Simulation summary

In5AlAs6 (P3m1), -0.75% uniaxial strain along [1-100] by HSE -> volume 27.4 Å³ per atom
ZnAl2O4 spinel (Fd-3m), Al on Zn's site by DD-RSH-CAM -> transition level above valence band (+1/0) 7.84 eV, transition level below conduction band (+1/0) 0.07 eV
monoclinic Sr(VO)2(PO4)2·4H2O (#9) by r2SCAN+U -> electron mass (along a) 7.2 m_e, electron mass (along b) 7.7 m_e
monoclinic Na1 Nb13 O33 (#12) by r²SCAN -> distance to the next valence band 0.29 eV
trigonal F6 Hf1 Rb1 Tl1 (#149) by vdW-DF3-opt2 -> lowest optical phonon at the zone centre (negative if imaginary) -40.69 cm⁻¹
α-beryllium diiodide, Cu_i center by r2SCAN+rVV10 with HSE06 band edges -> zero phonon line (hole capture at charge -1) 2.70 eV, relaxation energy (hole capture at charge -1) 0.69 eV, mean phonon energy (hole capture at charge -1) 37 meV, classical barrier to nonradiative capture (hole capture at charge -1) 1.45 eV, emission peak if radiative (hole capture at charge -1) 2.01 eV, emission width at 300 K (hole capture at charge -1) 0.48 eV
monoclinic Fe2 Ga3 Mn4 (#12) by r²SCAN -> shear modulus 56 GPa, Young's modulus 144 GPa
tetragonal Al1 Ga1 S4 Sr1 (#125), Va_Al center, in the growth regime where the defect forms most readily by r2SCAN with HSE06 band edges (remark: further charges may be stable) -> formation energy with Fermi level at valence band top (charge +3) -0.07 eV, formation energy with Fermi level at valence band top (charge +2) 0.07 eV, formation energy with Fermi level at valence band top (charge +1) 0.81 eV, formation energy with Fermi level at valence band top (charge 0) 2.54 eV, formation energy with Fermi level at valence band top (charge -1) 4.10 eV, formation energy with Fermi level at valence band top (charge -2) 6.25 eV